First-principles data

r2SCAN+rVV10 gives K$_3$GeSe$_3$ in C2/m a S$_{vib}$(50 K) of 49.0 J/(mol K), a S$_{vib}$(100 K) of 123.9 J/(mol K), a S$_{vib}$(200 K) of 227.5 J/(mol K), a S$_{vib}$(298 K) of 293.3 J/(mol K), a S$_{vib}$(600 K) of 413.0 J/(mol K) and a S$_{vib}$(1000 K) of 501.2 J/(mol K).

r²SCAN gives monoclinic NbAlO$_4$ in C2/m a S$_{vib}$(50 K) of 2.4 J/(mol K), a S$_{vib}$(100 K) of 15.0 J/(mol K), a S$_{vib}$(200 K) of 52.2 J/(mol K), a S$_{vib}$(298 K) of 88.8 J/(mol K), a S$_{vib}$(600 K) of 173.4 J/(mol K) and a S$_{vib}$(1000 K) of 244.8 J/(mol K).